{"formula": "Cs3Ag3Bi2", "sg": "R-3m, rhombohedral", "xc": "PBEsol-1/2", "excess of the least direct gap over the band gap in PBEsol-1/2 [eV]": 0.20}
{"formula": "CdCN2", "sg": "R-3m", "case": "+1.2% shear strain between [11-20] and [1-100]", "xc": "PBEsol", "remark": "without LO-TO splitting", "highest zone-center phonon frequency [cm⁻¹]": 2044}
{"formula": "AgCu2NbSe4", "sg": "P-42m, tetragonal", "case": "F incorporated on the Se sublattice (F_Se)", "xc": "r2SCAN+rVV10 with HSE06 band edges", "transition level above valence band (+1/0) [eV]": 1.28, "transition level below conduction band (+1/0) [eV]": 0.74}
{"formula": "NpVI6", "sg": "P-31m, trigonal", "xc": "HSE06", "theoretical least direct gap [eV]": 1.80}
{"formula": "Fe3Cu3Sb2As", "sg": "P-6", "xc": "r2SCAN", "remark": "not the ground state", "formation energy [eV per atom]": 0.24}
{"formula": "Ti-Al-Zr-O glass (cation ratio Ti:Al:Zr = 51:31:18)", "xc": "r2SCAN+rVV10", "remark": "a learned potential made the glass", "Cahill-Pohl minimum thermal conductivity at 300 K [W/(m K)]": 1.3, "Cahill-Pohl minimum thermal conductivity at high temperature [W/(m K)]": 1.5, "longitudinal speed of sound [km/s]": 6.81, "transverse speed of sound [km/s]": 3.55}
{"formula": "BeHgMg2S4", "sg": "R3m", "xc": "PBEsol", "remark": "without LO-TO splitting", "highest zone-center phonon frequency [cm⁻¹]": 592}
{"formula": "YSc2In3Se6", "sg": "C2/m", "case": "Se vacancy, site 4i at 0.28 0 0.8", "xc": "r2SCAN+rVV10 with HSE06 band edges", "remark": "further charges may be stable", "transition level above valence band (+1/0) [eV]": 0.06, "transition level below conduction band (+1/0) [eV]": 0.67}
{"formula": "Nb3S2", "sg": "I4/mmm, tetragonal", "case": "(001) slab", "xc": "r2SCAN+rVV10", "surface energy [J/m²]": 0.29}
{"formula": "BaFeTeO6", "sg": "P312", "xc": "r2SCAN+U shifted to the HSE06 gap", "refractive index at 589 nm (across c)": 2.14, "refractive index at 589 nm (along c)": 2.01}
{"formula": "Mg5MnO6", "sg": "C2/m", "xc": "r2SCAN+U", "bulk over shear modulus": 1.39, "longitudinal sound speed [km/s]": 9.08, "transverse sound speed [km/s]": 5.50, "mean sound speed [km/s]": 6.08, "Debye temperature [K]": 852, "minimum lattice thermal conductivity [W/(m K)]": 2.5}
{"formula": "SrRu2S5", "sg": "C2/m, monoclinic", "xc": "r2SCAN", "remark": "the magnetic order is undecided", "net magnetic moment [μB per atom]": 0.14}